- YAl2C2 [P63/mmc, no. 194]: r²SCAN volume of the conventional unit cell (Z = 4) 257.0 Å³